Simulation summary

Compound & Space group & System & Functional & Result & expt. \\
\hline
N$_2$TaV & P-6m2, No. 187 & - & PET-OMAD-S (machine-learned potential) & Hill shear modulus 215.4 GPa; isotropic Young's modulus in the Voigt–Reuss–Hill (VRH) scheme 525.1 GPa; elastic stiffness constant C$_{11}$ 577.1 GPa; elastic stiffness constant C$_{12}$ 159.4 GPa; elastic stiffness constant C$_{13}$ 148.7 GPa; elastic stiffness constant C$_{33}$ 749.8 GPa & - \\
MoNiP$_2$ & P6$_3$/mmc, No. 194 & -1.2% strain applied along the [0001] axis & DFT (PBE) & lattice constant a 3.363 angstrom; c lattice constant 11.04 angstrom; mass density 6.657 g/cm³; average nearest-neighbor distance ⟨d$_{NN}$⟩ 2.343 angstrom; shortest P–neighbor distance in the first coordination shell 2.302 angstrom; longest P bond length in the first coordination shell 2.467 angstrom & - \\
CsCrBr$_3$ (caesium chromium tribromide) & C2/c, No. 15 & - & r2SCAN+U+rVV10 & maximum magnetic moment on an individual atom 3.55 μB; magnetization 0.00 T; E(lowest non-FM order) − E(FM) -28 meV per magnetic atom & - \\
I$_3$P$_{12}$Y & P-1, No. 2 & - & r2SCAN+rVV10 & calculated band gap 0.6 eV & - \\
GaSe, doped with 10^17 cm⁻³ Cd, grown at 900 °C with anion share 0.9 and 10^−2.5 bar of hydrogen & - & - & VASP (PBEsol with hybrid band edges) & common logarithm of the number of holes per cubic centimeter 15.64; log₁₀ of the concentration of compensating charges in cm⁻³ 16.83; chemical potential excess over saturation -0.442 eV & - \\
PtRh$_3$ & P-6m2, No. 187 & - & DFT (PBE) & average volume per atom 15 Å^3/atom & - \\
PtI$_4$ (platinum tetraiodide) & Fdd2, No. 43 & - & r2SCAN+rVV10 & ΔE$_f$ 0.0 eV per atom & PtI4 (phase not stated): formation enthalpy -18 kcal/mol (298 K) \\
BaZn & Pm-3m, No. 221 & - & DFT (PBEsol) & density of states within about 0.2 eV of the Fermi energy 0.750 states/eV per atom; ⟨v$_F$⟩ 6.300 10⁵ m/s; Hill shear modulus 18.65 GPa; isotropic Young's modulus in the Voigt–Reuss–Hill (VRH) scheme 44.77 GPa; elastic stiffness constant C$_{11}$ 44.91 GPa; elastic stiffness constant C$_{12}$ 14.86 GPa & - \\